Calculated properties

| Formula | Space group | Functional | Result |
|---|---|---|---|
| TiSn₃SSe₇ | Cm | rVV10 | volume of the unit cell 624.6 Å³; number of atoms in the cell 24 |
| Nb₂LiKO₆ | R32 | SevenNet-l3i5 (machine-learned potential) | volume of the unit cell (hexagonal axes) 376.7 Å³; number of formula units Z 3 |